Simulation summary

Q: What does r²SCAN give for the (001) Na7SrMgPd surface (space group P4mm)?
A: The surface formation energy is 0.22 J/m^2.

Q: What does r²SCAN+rVV10 give for the (221) TlMoO3 surface (space group Pm-3m)?
A: The surface formation energy is 0.93 J/m^2.

Q: What does r²SCAN give for the (321) surface of LaCu3Ni4O12 (space group Im-3)?
A: The surface formation energy is 1.47 J/m^2.

Q: What does r²SCAN give for the (11-20) Hf2IrAl3 surface (space group P63/mmc)?
A: The surface formation energy is 2.03 J/m^2.

Task: estimate the r²SCAN result for the (21-34) surface of Sc3GaO6 (space group R-3) (ending in Sc2O3 over Sc2Ga2O6).
Answer: surface formation energy 1.45 J/m^2

Q: What does r²SCAN give for the (10-10) ScHfTaO6 surface (space group P321)?
A: The surface formation energy is 1.36 J/m^2.

Task: estimate the r²SCAN result for the (112) DyTi2Ga4 surface (space group I4/mmm).
Answer: surface formation energy 1.47 J/m^2

Task: estimate the r²SCAN result for the (101) surface of K3Zn2F7 (space group I4/mmm) (ending in half a plane of F over ZnF, F and K).
Answer: surface formation energy 0.53 J/m^2

Q: What does r²SCAN give for the (010) ordered Ga1.75Al0.25O3 surface (space group P-1) (O termination above Ga, O and Ga)?
A: The surface formation energy is 1.63 J/m^2.

Q: What does r²SCAN give for the (101) ordered Zr0.75Ti0.25O2 surface (space group P-1)?
A: The surface formation energy is 1.25 J/m^2.

Q: What does LDA give for the (11-20) Sc3Zr surface (space group P-6m2) (6.5 Å thick layer) (remark: doubtful: it includes the strain energy of another functional's geometry)?
A: The surface formation energy is 1.50 J/m^2.

Task: estimate the r²SCAN+rVV10 result for the (150) Zr3Ag4Zn2 surface (space group Cccm).
Answer: surface formation energy 2.02 J/m^2